Calculated properties

LaLu2O4 (space group Cmcm)
functional: DFT-HSE06
cell volume V: 396.0 Å³
number of atoms in the cell: 28

Zr$_{2}$AuGa (space group Pmmm)
functional: HISS+SOC
unit cell volume: 75.92 Å³
number of formula units Z: 1